Calculated properties

Formula; Symmetry; Case; experiment; Method; Result
SnZn₅Y₂; Cmcm, No. 63; -; -; r²SCAN; "energy above the ground-state hull 0.0 meV per atom; cohesive energy Ec 2.86 eV/atom; total DOS at the Fermi energy 0.34 per eV per atom; bare electronic specific heat coefficient γ 6.48 mJ/(mol K²); density ρ 6.67 g/cm3; DFT+SOC formation energy -0.502 eV/atom"
VTiN; P2₁/c, No. 14; -; -; r²SCAN; "energy above the ground-state hull 97 meV per atom; cohesive energy Ec 5.97 eV/atom; total DOS at the Fermi energy 0.46 per eV per atom; bare electronic specific heat coefficient γ 3.21 mJ/(mol K²); density ρ 5.59 g/cm3"
AsS2; C2; -; -; r2SCAN+rVV10; "heat capacity Cv at 50 K 20.7 J/(mol K); heat capacity Cv at 100 K 40.2 J/(mol K); heat capacity Cv at 200 K 60.0 J/(mol K); heat capacity Cv at 298 K 67.2 J/(mol K); heat capacity Cv at 600 K 72.6 J/(mol K); heat capacity Cv at 1000 K 74.1 J/(mol K)"
PbCdOCl2; P21/c; -; -; r²SCAN; "heat capacity Cv at 50 K 49.5 J/(mol K); heat capacity Cv at 100 K 81.0 J/(mol K); heat capacity Cv at 200 K 106.0 J/(mol K); heat capacity Cv at 298 K 115.0 J/(mol K); heat capacity Cv at 600 K 122.0 J/(mol K); heat capacity Cv at 1000 K 123.5 J/(mol K)"
GaMn₂C; R3̄m, No. 166; -; GaMn2C (P63/mmc): density 6.96 g/cm³ (theoretical density from lattice parameters); r²SCAN; "energy above the ground-state hull 28 meV per atom; cohesive energy Ec 4.37 eV/atom; total DOS at the Fermi energy 0.27 per eV per atom; bare electronic specific heat coefficient γ 2.56 mJ/(mol K²); density ρ 7.03 g/cm3"
Al₅W; R3̄c, No. 167; -; Al5W (δ, hexagonal MoAl5-type): density 5.71 g/cm³ (X-ray); r²SCAN; "energy above the ground-state hull 13 meV per atom; cohesive energy Ec 4.49 eV/atom; total DOS at the Fermi energy 0.24 per eV per atom; bare electronic specific heat coefficient γ 3.36 mJ/(mol K²); density ρ 5.83 g/cm3; DFT+SOC formation energy -0.155 eV/atom"
ZrPtNi4; F-43m; at 2.5 GPa; -; PBEsol+DMFT; electronic specific heat coefficient 22.674 mJ/(mol K²)
AlV₂Nb; Fm3̄m, No. 225; -; -; r²SCAN; "vibrational contribution to the entropy at 50 K 3.6 J/(mol K); vibrational contribution to the entropy at 100 K 21.6 J/(mol K); vibrational contribution to the entropy at 200 K 65.6 J/(mol K); vibrational contribution to the entropy at 298 K 99.2 J/(mol K); vibrational contribution to the entropy at 600 K 164.8 J/(mol K); vibrational contribution to the entropy at 1000 K 214.8 J/(mol K)"
BaZr3O4F6; Fm-3m; -; -; r²SCAN; "heat capacity Cv at 50 K 35 J/(mol K); heat capacity Cv at 100 K 115 J/(mol K); heat capacity Cv at 200 K 230 J/(mol K); heat capacity Cv at 298 K 281 J/(mol K); heat capacity Cv at 600 K 329 J/(mol K); heat capacity Cv at 1000 K 342 J/(mol K)"
IrO(AsO4); P212121; -; -; PET-MAD, harmonic, at constant volume, on a structure that the potential relaxed and DFT didn't; MLIP harmonic CV(298 K) 126.0 J/(mol K)
Fr2NaHgF6; Fm-3m; -; -; r²SCAN; "energy above the ground-state hull 0.0 meV per atom; total DOS at the Fermi energy 0.66 per eV per atom; bare electronic specific heat coefficient γ 15.6 mJ/(mol K²); density ρ 6.95 g/cm3; DFT+SOC formation energy -2.324 eV/atom"
SnSeS; C2/m, No. 12; -; -; r2SCAN+rVV10; "vibrational contribution to the entropy at 50 K 12.6 J/(mol K); vibrational contribution to the entropy at 100 K 35.7 J/(mol K); vibrational contribution to the entropy at 200 K 74.7 J/(mol K); vibrational contribution to the entropy at 298 K 101.7 J/(mol K); vibrational contribution to the entropy at 600 K 152.1 J/(mol K); vibrational contribution to the entropy at 1000 K 189.9 J/(mol K)"